First-principles data

Compound & Space group & Method & Formation energy [eV per atom] \\
\hline
NbPdRu & P6$_{3}$/mmc & GGA-PBEsol & -0.19 \\
AsBa$_{4}$Br$_{2}$Sb & P2/m & HSE & -1.78 \\